| compound | space group | theory | result |
|---|---|---|---|
| triclinic Ag1 Cs1 F6 Te1 | P1 | r²SCAN | distance to the convex hull 82 meV/atom; cohesion energy 3.42 eV per atom; crystallographic density Dx 4.55 g/cc; formation enthalpy with spin-orbit coupling -2.179 eV per atom |
| Ag23Au(BO4)(AsO4)7 | P1 | r²SCAN | total magnetic moment per atom 0.00 Bohr magnetons per atom |